We ran r2SCAN on LiSr3BiO6 (C2/c) and found that its Bi–O nearest-neighbor distance is 2.10 Å, its Li–O nearest-neighbor distance is 2.23 Å and its Sr–O nearest-neighbor distance is 2.45 Å.

When a statistically disordered mixed crystal of Ni<sub>3</sub>Ge<sub>0.25</sub>Fe<sub>0.75</sub> (Pm-3m) is calculated with r2SCAN, the average Ni–Ge nearest-neighbor distance is 2.50 Å and the average Ni–Fe nearest-neighbor distance is 2.49 Å.

We ran LDA on Sn2GeSi (P-6m2) and found that its lowest zone-center optical phonon frequency (negative if imaginary) is 38.69 cm⁻¹.

When Sm(SeO₃)Cl (Pnma, #62) (at 300 K) is calculated with r2SCAN, the median v<sub>g</sub> of heat-carrying phonons along the direction of lowest κ is 1.5 km s⁻¹ and the median relaxation time of heat-carrying phonons along the lowest-κ direction is 8.6 ps.

When hexagonal Kr (P6<sub>3</sub>/mmc) is calculated with LDA (remark: doubtful: it includes the strain energy of another functional's geometry), the structural energy difference ΔE relative to the fcc phase is 4.13 meV atom⁻¹.

We ran r2SCAN+rVV10 with HSE06 band edges on Cmcm ZrSi2(010) on P43212 SiO2(101), fit 2 (remark: this method failed a lab check: a barrier's change between two metals on one substrate) and found that its Schottky barrier to the conduction band is 2.79 eV and its Schottky barrier to the valence band is 4.80 eV.

When La2ZnPdO6 (P21/c) is calculated with r2SCAN, the EFG V<sub>zz</sub> (La) is -11.4 ×10²¹ V/m², the η<sub>Q</sub>(La) is 0.35, the magnitude of e²qQ/h at the La site is 56.7 MHz, the position of the highest-frequency peak in the lanthanum NQR spectrum is 12.0 MHz, the EFG V<sub>zz</sub> (Zn) is -0.41 ×10²¹ V/m² and the η<sub>Q</sub>(Zn) is 0.22.

When La3Co2In3 (P-62m) is calculated with r2SCAN, the In 5s orbital occupancy per atom is 1.2, the normalized first moment of the occupied In 5s projected density of states about E<sub>F</sub> is -5.41 eV, the In 5p orbital occupancy per atom is 2.0 and the normalized first moment of the occupied In 5p projected density of states about E<sub>F</sub> is -1.84 eV.